Calculated properties

compound, symmetry, system, functional, remark, result
Cu2ZnSiTeSe3, Cm, 300 K, r2SCAN, -, median mean free path of heat-carrying phonons 140 nm; median group speed of heat-conducting phonon modes 2.3 km s⁻¹; median phonon scattering time for heat-carrying modes 50 ps
Y4IrPd3, P4/mmm, -, r2SCAN, -, N(EF) including spin-orbit coupling 0.56 per eV per atom
Ca2AuTe, Cmcm, -, r2SCAN+rVV10, -, "ε″ (interband, 3 eV) 9.7; ε″ (interband, 5 eV) 5.8"
Tl2TiCl4F2, C2/m, -, r2SCAN+rVV10 shifted to the HSE06 gap, -, direct absorption onset at α = 1 μm⁻¹ 3.18 eV; calculated E_onset − Eg 0.21 eV; direct absorption onset at α = 10 μm⁻¹ 3.22 eV; direct optical absorption coefficient α at λ = 589 nm 0.00 per μm; ideal solar cell efficiency for a 0.5 μm thick absorber with direct absorption only 2.7 %
Sr2DyPuO6, P21/c, -, r2SCAN+U, -, 2p-projected electron count per O site in the occupied bands 4.9; DOS-weighted average of E − E_VBM over occupied O 2p states -1.96 eV
HoCuAs2, P4/nmm, -, r2SCAN, -, density 8.54 g cm⁻³
WMnB, C2/m, -, r2SCAN, -, magnetic moment per atom 0.00 μ_B/atom
ScCo2NiB, P4/mmm, -, r2SCAN, "metallic, and in good metals electrons carry most of the heat", bulk modulus divided by modulus of rigidity 1.73; longitudinal sound velocity 6.35 km s⁻¹; transverse wave speed cT 3.63 km s⁻¹; average sound velocity 4.03 km s⁻¹; Debye temperature TD 530 K; minimum lattice thermal conductivity κ_min 1.5 W/mK
DyHg, Pm-3m, -, "r2SCAN, with independent particles", -, optical constant k of the film at 193 nm 2.08; n_film(193 nm) 1.11; thickness giving an optical density (OD) of 3 at a wavelength of 193 nm 54 nm
Ag2AsPSe4, P1, -, r2SCAN+rVV10, -, electron DOS mass mde 1.1 m0; effective density of states in the conduction band at 300 K 2.8e+19 cm^-3; energy separation to the next conduction band 0.27 eV; effective mass (holes) 1.1 m0; valence band DOS mass 2.6 m0; NV (300 K) 1.1e+20 cm^-3
SrAg2O4, I4_1/a, holes in the valence band, r2SCAN + SOC, "The undoped crystal's own electrons and holes change the coefficient by 10 μV/K or more up to 10¹⁹ per cm³ at 900 K, and the second set's often at heavier doping and lower temperature too. Those values hang on the gap, and on giving electrons and holes the same relaxation time. r2SCAN usually makes a gap too narrow. HSE06 gives these bands a gap of 2.47 eV; The holes are so heavy that they may hop rather than move in bands, which the calculation assumes", thermoelectric power (TEP) at 600 K with doping of 1e+18 per cubic centimetre 852 uV/K; thermoelectric power (TEP) at 600 K with doping of 1e+19 per cubic centimetre 654 uV/K; thermoelectric power (TEP) at 600 K with doping of 1e+20 per cubic centimetre 456 uV/K; thermoelectric power (TEP) at 600 K with doping of 1e+21 per cubic centimetre 258 uV/K
HgGeSe, C2/m, -, r2SCAN + SOC, "The undoped crystal's own electrons and holes change the coefficient by 10 μV/K or more up to 10²⁰ per cm³ at 300 K, up to 10²⁰ at 600 K and up to 10²⁰ at 900 K, and the second set's often at heavier doping and lower temperature too. Those values, of which some even have their sign reversed, hang on the overlap, and on giving electrons and holes the same relaxation time. r2SCAN can close a real gap. HSE06 gives these bands no gap", thermopower of the undoped material at 300 K assuming DOS-proportional scattering 22 uV/K; thermopower of the undoped material at 600 K assuming DOS-proportional scattering 25 uV/K; thermopower of the undoped material at 900 K assuming DOS-proportional scattering 23 uV/K
"Ag(100)/MgMoN2(10-12) interface, coincidence cell 2", -, -, r2SCAN+rVV10, this method failed a lab check: work of separation, work of interfacial separation 1.51 J m-2
NaLuS2(10-14)/YScO3(001), -, -, r2SCAN+rVV10 with HSE06 band edges, -, Ev(film) - Ev(substrate) 0.907 eV; Ec(film) - Ec(substrate) -2.15 eV
BaPt5, P6/mmm, -, r2SCAN, -, K0 165 GPa
Mn7Sb(PO4)12, P1, -, r2SCAN+U, -, magnetic moment per atom 0.00 μ_B/atom
BaSr2V2O8, R-3m, -, r2SCAN, -, high-frequency dielectric constant 3.67
MgLaAlPb2, P3m1, -, WC, -, elastic modulus C33 77.22 GPa; elastic modulus C44 21.78 GPa; Poisson's ratio νH in the Hill approximation 0.300; longitudinal wave velocity of the polycrystalline aggregate 3.434 km s⁻¹; S-wave velocity of the polycrystalline material 1.834 km s⁻¹; θD from elastic constants 198.8 K
Ti4PN2S, P-6m2, -, r2SCAN, -, unscreened Drude ħω_p 3.92 eV; minimum Drude plasma frequency over polarization directions 3.80 eV; position of the lowest plasmon resonance 19.34 eV; plasmonic quality factor −ε1/ε2 at 633 nm 0.16; αs (opaque sample) 42 %; daylight transmittance of a 10 nm film 25 %
RhSnTe, P2_1/c, -, PBEsol, doubtful: the gap is so narrow that the bands may be crossed or inverted, calculated minimum direct band gap 0.394 eV
AgZnIn4, I422, (101) surface plane, r2SCAN, -, γ_surf 0.53 J m-2
YAgSSe, Cmm2, -, r2SCAN, -, largest Ag–ligand distance in the first coordination shell 2.689 Å
BaAu2(SO4)4, C2/m, "(10-1) surface plane, terminated by 2 O over 2 O and S2O2, from the bulk band edges", r2SCAN, -, surface ionization potential (IP) 8.30 eV
Nb2PdGa3, P63/mmc, -, r2SCAN, -, 4d-projected electron count per Nb site in the occupied bands 4.3; DOS-weighted average of E − EF over occupied Nb 4d states -1.91 eV; 4d-projected electron count per Pd site in the occupied bands 9.2; DOS-weighted average of E − EF over occupied Pd 4d states -4.05 eV; 4s-projected electron count per Ga site in the occupied bands 0.9; DOS-weighted average of E − EF over occupied Ga 4s states -7.67 eV
orthorhombic perovskite LaScO3, -, (001) plane strained biaxially by -0.8%, PBEsol, -, strain-induced change in total energy 1.406 meV atom⁻¹; average of the two in-plane principal stresses (tension taken as positive) -2.169 GPa
In2GaAl2P5, R3m, -, PBEsol, -, V/N 22.3 Å³/atom
Mn3FeAs2, Ibam, -, r2SCAN, -, ħω_p 2.20 eV; rms band velocity at the Fermi level 3.00 ×10⁵ m/s; bulk resistivity × electron mean free path 32.8 ×10⁻¹⁶ Ω m²; lowest plasma frequency ωp 1.19 eV; plasma frequency along the direction where it is highest 2.59 eV; product of bulk resistivity and mean free path (ρ0λ) along the optimal axis 23.8 ×10⁻¹⁶ Ω m²
rhombohedral LaAlO3, R-3c, Ca at the La position neighboring a La monovacancy, HSE06, Ca_La–v_La(-4) may not be converged, spin magnetic moment in the -4 charge state 0 μ_B
GaCrSbO6, P4_2nm, -, r2SCAN+U, -, K0 230 GPa
SrIrAl2, Cmcm, -, r2SCAN, -, modulus of rigidity 39.0 GPa; E 97.7 GPa; lateral contraction ratio ν 0.25; density 6.24 g cm⁻³; modulus of hydrostatic compression 63.0 GPa; universal anisotropic index 1.1
WMoRh, I4mm, -, r2SCAN, -, Bader volume averaged over W sites 15.4 Å3; Bader volume averaged over Mo sites 14.5 Å3; Bader volume averaged over Rh sites 15.3 Å3
Ge(100)/RuS2(100) interface, -, -, r2SCAN+rVV10, -, work of interfacial separation 1.55 J m-2; shortest interatomic distance across the interface 2.46 Å; dipole potential step across the interface -0.389 eV